Computed values

Task: estimate the r2SCAN meta-GGA result for ScZr6N8 [Fm-3m].
Answer: mass density 6.25 g/cm^3, decomposition energy ΔEd (compound minus competing phases) 28 meV atom⁻¹, cohesive energy 7.00 eV per atom and total DOS at the Fermi energy 0.16 per eV per atom

Q: What does r2SCAN meta-GGA give for Ag3ClF2 [Pmmn]?
A: The mass density is 6.61 g/cm^3.